{"formula": "trigonal YZr2N3", "sg": "P-3m1, #164", "xc": "r²SCAN, harmonic, at constant volume", "molar heat capacity at constant volume at 298 K (harmonic, r²SCAN) [J/(mol K)]": 120.0}
{"formula": "hexagonal IrPd", "sg": "P-6m2, #187", "xc": "PBEsol+DMFT", "γ [mJ/(mol K²)]": 8.022}
{"formula": "trigonal Li2ThP2", "sg": "P-3m1, #164", "xc": "DFT (r2SCAN)", "CV,m at 50 K [J/(mol K)]": 19.5, "CV,m at 100 K [J/(mol K)]": 54.0, "CV,m at 200 K [J/(mol K)]": 95.5, "CV,m at 298 K [J/(mol K)]": 110.0, "CV,m at 600 K [J/(mol K)]": 121.0, "CV,m at 1000 K [J/(mol K)]": 123.5}
{"formula": "monoclinic CrNi8Ir2", "sg": "C2/m, #12", "xc": "DFT (r2SCAN)", "energy above the convex hull [meV/atom]": 94, "E_coh per atom [eV atom⁻¹]": 4.97, "electronic density of states at the Fermi level N(EF) [per eV per atom]": 1.09, "γ_band [mJ/(mol K²)]": 28.4, "ρ [g/cc]": 11.93, "DFT+SOC formation energy [eV atom⁻¹]": 0.021}